Computed values

- P-421c Pd4Se(100) on I4/mmm OsAl2(110): r²SCAN+rVV10 (remark: this method failed a lab check: work of separation) W_sep 3.77 J m-2
- Ca2SrB18 (P4/mmm): r2SCAN real part ε1 of the complex permittivity for 633 nm light 10, optical dielectric constant (imaginary part, 633 nm) 0.13
- GaIn2BiS6 (P2_1/m), T = 300 K: r²SCAN+rVV10 lattice contribution to the thermal conductivity parallel to a 1.3 W/(m·K), lattice thermal conductivity along [010] 3.6 W/(m·K), c-axis phonon thermal conductivity kph 1.4 W/(m·K)
- ZnBeTe2 (Pmn21): r²SCAN+rVV10 average self-force constant of Zn 99 N/m, average self-force constant of Be 93 N/m, average self-force constant of Te 134 N/m
- PdIrMo2 (Pmm2): r2SCAN mean imaginary dielectric constant ε₂ due to interband transitions at wavelengths of 800 to 2500 nm 50
- TaCrPt2 (P4/mmm): r2SCAN atomic volume 15.1 Å³/atom
- Th2CmO6 (P-3m1): r2SCAN R at λ = 450 nm 15 %, R at λ = 550 nm 15 %, R at λ = 633 nm 14 %, R at λ = 650 nm 15 %
- IrCoGe2 (P2_1), [001] axis strained uniaxially by +0.8%: mBEEF computed band gap Eg 0.00 eV
- AgPd2Si4 (R-3m): r2SCAN mean Bader charge on palladium atoms -1.13 e, mean Bader charge on silver atoms -0.02 e, mean Bader charge on silicon atoms 0.57 e
- CrCu2 (Pnma): PBEsol (remark: not the ground state; doubtful) volumetric mass density 8.727 g cm⁻³, mean distance to the closest neighbouring atom 2.401 angstrom, a 4.220 angstrom, b 4.191 angstrom, c 7.707 angstrom, ⟨dNN⟩ (Cu site, 12-fold coordination) 2.527 angstrom
- Sc3YO6 (Ia-3): PBE0 total magnetic moment per atom 0.00 Bohr magnetons per atom
- Fr3Ag3Bi2 (R-3m): r²SCAN+rVV10 enthalpy of formation -0.29 eV atom⁻¹
- Ag4Au, (001) film, parent-cubic {100} orientation, with a thickness of about 10 Å: HSE06 vacuum work function 4.05 eV
- Al3CuY2 (Cm): r²SCAN+SOC average DOS within approximately ±0.2 eV of the Fermi level 0.595 states/eV per atom
- C16H14ClNO3S (P1): HSE06 computed minimum direct band gap 3.40 eV, computed band-gap energy (incl. SOC) 3.29 eV
- SnAgPr (P6_3mc), holes: HSE06 Seebeck coefficient at 300 K and a carrier concentration of 1e+18 cm⁻³ -17 μV K⁻¹, Seebeck coefficient at 300 K and a carrier concentration of 1e+19 cm⁻³ -17 μV K⁻¹, Seebeck coefficient at 300 K and a carrier concentration of 1e+20 cm⁻³ -14 μV K⁻¹, Seebeck coefficient at 300 K and a carrier concentration of 1e+21 cm⁻³ 14 μV K⁻¹
- La4AlSbN (Cmcm): r²SCAN+rVV10 total magnetic moment per atom 0.09 Bohr magnetons per atom
- Zr3Zn (P4/mmm): r2SCAN total magnetic moment per atom 0.00 Bohr magnetons per atom
- Al8HfY3 (R3m): r2SCAN product of resistivity and electron mean free path along the least favourable axis 34.2 ×10⁻¹⁶ Ω m²
- HgAg2SiSe2S2 (Fmm2), electrons: HSE06 + spin-orbit coupling Seebeck coefficient at 600 K and a carrier concentration of 1e+18 cm⁻³ -361 μV K⁻¹, Seebeck coefficient at 600 K and a carrier concentration of 1e+19 cm⁻³ -176 μV K⁻¹, Seebeck coefficient at 600 K and a carrier concentration of 1e+20 cm⁻³ -62 μV K⁻¹
- Ni3Fr2Se4 (Fmmm): r²SCAN+rVV10 hole eff. mass (b direction) 1.2 m0, a-axis hole mass mh,a 1.2 m0
- EuScAs (I4/mmm): r2SCAN mean Bader charge on europium atoms 1.11 e, mean Bader charge on scandium atoms 0.94 e, mean Bader charge on arsenic atoms -2.04 e
- ordered Hf0.5Zr0.5O2 (Pc), (H_{i}–Al_{Zr}) defect complex, ordered alloy: r2SCAN metastable (-1/0) thermodynamic transition level above the valence band edge 4.53 eV, metastable (-2/-1) thermodynamic transition level above the valence band edge 2.65 eV
- Sn3Lu5O (P6_3/mcm): r2SCAN atomic volume 22.4 Å³/atom
- Au2CuSr3 (Pnma): r²SCAN+rVV10 atomic volume 28.7 Å³/atom
- film of RbO(011) [Immm] on CsO(011) [Immm]: r²SCAN+rVV10 W_sep 0.166 J m-2, closest atomic contact across the interface 3.43 angstrom, dipole potential step across the interface 0.0192 eV
- Cu3Ca2As4 (Ibam): r2SCAN CIELAB lightness 70, a* coordinate in CIELAB color space 0.00, b* value 2, C* (CIELAB color) 2
- silver zinc phosphate (P2_1/c), T = 300 K: r2SCAN c-axis phonon thermal conductivity kph 0.87 W/(m·K)
- Cs2VCl5F (I4mm): r²SCAN+U+rVV10 number of electrons in occupied 5p states per Cs atom 6.0, occupied Cs 5p band center relative to the valence band maximum -6.09 eV, number of electrons in occupied 3d states per V atom 3.0, occupied V 3d band center relative to the valence band maximum -2.68 eV, number of electrons in occupied 3p states per Cl atom 5.5, occupied Cl 3p band center relative to the valence band maximum -1.63 eV
- FeCo2F8 (Fmm2): HSE06 computed minimum direct band gap 2.02 eV
- hexagonal zinc sulphide: r2SCAN hole Fröhlich mass 0.87 m0, electron Fröhlich mass 0.20 m0
- (110) Zn2ZrMg surface (Fm-3m), 6.9 Å thick layer: HSEsol vacuum work function 4.52 eV